Cs2MnVSe4 (P4222)
functional: r2SCAN+rVV10
unit cell volume (16 atoms): 510.4 Å³

HfZrSnSe6 (P312)
functional: PET-OMat-S+D3(BJ) (machine-learned potential)
unit cell volume (Z = 1): 224.8 Å³

CaAuCd3 (I4mm)
functional: DFT-PBEsol
unit cell volume: 232.1 Å³
number of formula units Z: 2

CdIn2GeN4 (I-42m)
functional: DFT-PBEsol
unit cell volume: 227.4 Å³
number of atoms in the cell: 16